First-principles data

Ta3V2N5 (space group P-6m2) by OFR2 (remark: doubtful: it includes the strain energy of another functional's geometry) → E_form -1.4 eV atom⁻¹
PbPdSi(P2O7)2 (space group P2_1/m) by r2SCAN meta-GGA → electron effective mass in a direction tilted 4 degrees from the a axis 5.9 m₀, electron mass parallel to the b-axis 29 m₀
TlSnIF2 (space group P2_1/m) by r²SCAN+rVV10 → hull distance 38 meV atom⁻¹, E_coh 3.53 eV atom⁻¹, theoretical density 6.15 g/cm3, SOC-corrected formation energy -1.677 eV atom⁻¹
SrAuIn3 (space group I4mm) by PBEsol + spin-orbit coupling → resistivity ρa at T = 300 K 15 micro-ohm cm, resistivity parallel to c at 300 K 19 micro-ohm cm